Formula  Space group  System  Theory  Remark  Surface energy [J/m2]
B2CS(110) surface  I-42d  10.2 Å film  DFT-LDA  doubtful: it includes the strain energy of another functional's geometry  2.00
ordered Na0.5Li0.5BeAs(11-20) surface  P-3m1  3.8 Å film  sX-LDA  doubtful: it includes the strain energy of another functional's geometry  0.67
Tc2VZr(110) surface  Fm-3m  -  r2SCAN meta-GGA  -  2.58
In8Ba8O19(11-1) surface  Cm  -  r2SCAN meta-GGA  -  0.98